Ta2WTe2Se4 (P3m1) by r²SCAN+rVV10 -> magnitude of the Ta spin magnetic moment with spin-orbit coupling 0.31 μB, net μ_spin (SOC) 1.18 μB per formula unit
Li2SrOs2O7 (I4/mmm) by r2SCAN meta-GGA -> magnitude of the Os spin magnetic moment with spin-orbit coupling 0.99 μB
K2GaPuBr6 (P21/c) by r²SCAN+U -> magnitude of the Pu spin magnetic moment with spin-orbit coupling 4.64 μB, net μ_spin (SOC) 4.85 μB per formula unit
Bi2CuMnO6 (C2) by r²SCAN+U -> magnitude of the Cu spin magnetic moment with spin-orbit coupling 0.61 μB, magnitude of the Mn spin magnetic moment with spin-orbit coupling 2.70 μB, net μ_spin (SOC) 3.99 μB per formula unit
NbMoTe4 (C2/m) by r²SCAN+rVV10 -> magnitude of the Mo spin magnetic moment with spin-orbit coupling 1.27 μB
Fe3W4N8 (C2/m) by r2SCAN meta-GGA -> magnitude of the Fe spin magnetic moment with spin-orbit coupling 3.42 μB, net μ_spin (SOC) 3.79 μB per formula unit
Np2H2TeS (P-3m1) by r2SCAN meta-GGA -> magnitude of the Np spin magnetic moment with spin-orbit coupling 3.20 μB
UMn2Al10 (Cmcm) by r2SCAN meta-GGA -> magnitude of the U spin magnetic moment with spin-orbit coupling 2.20 μB, magnitude of the Mn spin magnetic moment with spin-orbit coupling 2.46 μB
Au2VBr6 (C2/c) by r²SCAN+U+rVV10 -> magnitude of the V spin magnetic moment with spin-orbit coupling 1.38 μB, net μ_spin (SOC) 1.16 μB per formula unit
Tl4MoF7 (C2/m) by r²SCAN+U -> magnitude of the Mo spin magnetic moment with spin-orbit coupling 1.72 μB
Ba2ScUO6 (Fm-3m) by r²SCAN+U -> magnitude of the U spin magnetic moment with spin-orbit coupling 0.83 μB
Ni3Ti2Te3O16 (Cm) by r²SCAN+U -> magnitude of the Ni spin magnetic moment with spin-orbit coupling 1.68 μB